DFT results

Task: estimate the r2SCAN+rVV10 shifted to the HSE06 gap result for C$_{15}$H$_{10}$Cl$_{2}$O (space group #2).
Answer: direct-transition absorption onset at α = 10 × 10⁴ cm⁻¹ 3.15 eV, absorption coefficient at 589 nm from direct transitions 0.00 per μm and theoretical maximum power conversion efficiency of a 0.5 μm thick solar cell from direct absorption 4.3 %